Simulation summary

* Rb2Zn2AsP (space group P-6m2), Li on Zn's site, site 1c at 1/3 2/3 0: r2SCAN+rVV10 with HSE06 band edges acceptor ionization energy (0/-) 0.05 eV, E_c − ε(0/-) 1.13 eV
* beta-Ga2O3, zinc-tin pair (Zn_Ga–Sn_Ga): r2SCAN meta-GGA ε(2+/+) − E_v -0.30 eV, ε(+/0) − E_v 0.01 eV
* beta-Si3N4 (space group P63/m), C on N's site next to Mg on Si's site: HSE06 hybrid DFT (remark: C_N–Mg_Si can rearrange into a lower defect) ε(-/2-) − E_v 2.72 eV, E_c − ε(-/2-) 3.06 eV, ε(2-/3-) − E_v 3.40 eV, E_c − ε(2-/3-) 2.38 eV
* hexagonal Hf2N2Se (space group P63/mmc, No. 194), substitutional aluminum impurity at the hafnium site: r2SCAN with HSE06 band edges acceptor ionization energy (0/-) 0.01 eV, E_c − ε(0/-) 1.46 eV
* monoclinic Sr3CaHf4O12 (space group Pm, No. 6), vacancy on the hafnium sublattice, Wyckoff position 2c at (0.49, 0.25, 0.97): HSE06 hybrid DFT (remark: further charges may be stable) ε(4+/0) − E_v 1.45 eV, E_c − ε(4+/0) 4.45 eV, ε(0/4-) − E_v 1.84 eV, E_c − ε(0/4-) 4.07 eV
* 2H-WSe2, tungsten on the selenium site: r2SCAN+rVV10 with HSE06 band edges (remark: further charges may be stable) ε(+/0) − E_v 0.70 eV, donor ionization energy (+/0) 0.80 eV, acceptor ionization energy (0/-) 1.07 eV, E_c − ε(0/-) 0.43 eV
* glassy Hf33.33O66.67 (at.%), substitutional tungsten impurity at the hafnium site, avg. over sites: HSE06 hybrid DFT (remark: this method failed its lab check; a learned potential made the glass) ε(2+/+) − E_v 2.93 eV, E_c − ε(2+/+) 2.68 eV, ε(+/0) − E_v 3.61 eV, donor ionization energy (+/0) 2.00 eV, acceptor ionization energy (0/-) 4.47 eV, E_c − ε(0/-) 1.15 eV
* orthorhombic In2SnO5 (space group Cmcm, No. 63), substitutional magnesium impurity at the indium site: r2SCAN with HSE06 band edges acceptor ionization energy (0/-) 1.30 eV, E_c − ε(0/-) 1.62 eV
* CdGeAsP (space group Cc), Ni on Ge's site: r2SCAN with HSE06 band edges acceptor ionization energy (0/-) 0.09 eV, E_c − ε(0/-) 0.94 eV, ε(-/2-) − E_v 0.79 eV, E_c − ε(-/2-) 0.24 eV
* zinc-blende GaAs (space group F-43m, No. 216), gallium-gallium pair (Ga_As–Ga_As): r2SCAN meta-GGA ε(+/0) − E_v -0.06 eV, acceptor ionization energy (0/-) 0.22 eV, ε(-/2-) − E_v 0.42 eV
* monoclinic Ag2In2TeSe3 (space group C2, No. 5), indium on the silver site: HSE06 hybrid DFT (remark: further charges may be stable) ε(2+/+) − E_v 0.88 eV, E_c − ε(2+/+) 0.04 eV, ε(+/0) − E_v 0.92 eV, donor ionization energy (+/0) 0.01 eV
* BaInGaF6 (space group P3m1), Er on In's site: r2SCAN with HSE06 band edges (remark: further charges may be stable; 4f levels left out) ε(2+/0) − E_v 2.46 eV, E_c − ε(2+/0) 2.35 eV
* tetragonal CuAlSnSe4 (space group I-4, No. 82), hydrogen interstitial: r2SCAN+rVV10 with HSE06 band edges (remark: further charges may be stable) ε(+/-) − E_v 1.19 eV, E_c − ε(+/-) 0.40 eV
* orthorhombic ZrO2 (space group Pca21, No. 29), substitutional niobium impurity at the zirconium site: HSE06 hybrid DFT ε(+/0) − E_v 3.69 eV, donor ionization energy (+/0) 1.81 eV, acceptor ionization energy (0/-) 4.25 eV, E_c − ε(0/-) 1.25 eV
* orthorhombic HfSnO4 (space group Cmmm, No. 65), hafnium self-interstitial: DD-RSH-CAM ε(4+/2+) − E_v 3.55 eV, E_c − ε(4+/2+) 1.86 eV
* monoclinic Ca6Bi2AsP (space group P21/c, No. 14), hydrogen interstitial: r2SCAN+rVV10 with HSE06 band edges ε(+/-) − E_v 0.45 eV, E_c − ε(+/-) 0.92 eV